- Cs3AuO (space group P63/mmc): r2SCAN+rVV10 Pugh ratio (K/G) 2.94, v_l 1.92 km/s, sound velocity v_T (shear mode) 0.93 km/s, v_m 1.04 km/s, T_D 94 K, amorphous limit of the lattice thermal conductivity 0.19 W m⁻¹ K⁻¹